HSE06 run on BaGa4O7 (#31), biaxial ε_∥ = +1%, (001) plane finished: longest O bond length in the first coordination shell = 1.895 Å
HSE06 run on PtSeO4 (#63), at 7.5 GPa (remark: doubtful: two programs disagree under PBEsol) finished: longest O bond length in the first coordination shell = 2.004 Å